Computed values

TiMnTeO6 (space group P-31c, No. 163)
functional: r2SCAN+U
shortest Te–O bond length: 1.93 Å
shortest Ti–O bond length: 1.97 Å
shortest Mn–O bond length: 2.24 Å

Tl3As2F9 (space group P-3m1, No. 164)
functional: r²SCAN
shortest As–F bond length: 1.84 Å
shortest Tl–F bond length: 2.91 Å

Np4NaO12 (space group P-1, No. 2)
functional: r2SCAN+U
shortest Np–O bond length: 1.87 Å
shortest Na–O bond length: 2.43 Å

In3Au2Ca3 (space group P-62m, No. 189)
functional: r²SCAN
shortest Au–In bond length: 3.05 Å
shortest Ca–Au bond length: 3.05 Å

Cu2RbTeSe (space group I4mm, No. 107)
functional: r²SCAN
shortest Cu–Se bond length: 2.46 Å
shortest Cu–Te bond length: 2.61 Å
shortest Rb–Se bond length: 3.47 Å

VNpNaCl6 (space group P-31c, No. 163)
functional: r2SCAN+U
shortest V–Cl bond length: 2.52 Å
shortest Np–Cl bond length: 2.76 Å
shortest Na–Cl bond length: 2.84 Å

Cs3BaMn2Br9 (space group P-3m1)
functional: r2SCAN+U+rVV10
shortest Mn–Br bond length: 2.65 Å
shortest Ba–Br bond length: 3.09 Å
shortest Cs–Br bond length: 3.82 Å

NaCuZrTeSe2 (space group Cmcm)
functional: r²SCAN
shortest Cu–Se bond length: 2.40 Å
shortest Cu–Te bond length: 2.59 Å
shortest Zr–Se bond length: 2.71 Å
shortest Na–Se bond length: 3.06 Å